Simulation summary

* rock-salt ScN in Fm-3m, C_N, in the growth that favours it most: r2SCAN with HSE06 band edges defect formation energy of the 0 charge state for E_F at the valence band edge 1.48 eV, defect formation energy of the -1 charge state for E_F at the valence band edge 1.48 eV
* Mg2Ni2Ta2O9 in P-3c1, at 300 K: r2SCAN+U κ_L along a in a single 100 nm grain 4.7 W/m·K, b-axis lattice thermal conductivity of a single 100 nm grain 4.7 W/m·K, lattice contribution to the thermal conductivity along c within one grain of size 100 nm 3.9 W/m·K
* Mg2B2O5 in P-1, Be on B's site, site 2i at 0.16 0.12 0.83, in the growth that favours it most: r2SCAN with HSE06 band edges (remark: further charges may be stable) formation energy with the Fermi level at midgap 0.31 eV
* Mn(VO)2(PO4)2 in P21/c: r2SCAN+U energy above hull (E_hull) 0.0 meV per atom, density ρ 3.59 g cm⁻³